Computed values

| Crystal | Space group | Method | Remark | Surface energy σ [J/m²] |
|---|---|---|---|---|
| (320) orthorhombic N2SnZn surface | Pna21, #33 | r²SCAN+rVV10 | may be polar | 1.9 |